Calculated properties

compound  symmetry  case  theory  atomic volume [A^3/atom]
monoclinic La₂YScSb₄  P2/m, no. 10  -  r2SCAN+rVV10  31.0
cubic YLu₃Al₄  Im-3m, no. 229  -  LDA  20.7
orthorhombic In₃Ga₂P₃As₂  Imm2, no. 44  +2% equibiaxial strain in (001)  LDA  24.4
monoclinic Mg₆Se₄TeS  Cm, no. 8  -  SevenNet-0 (machine-learned potential)  27.4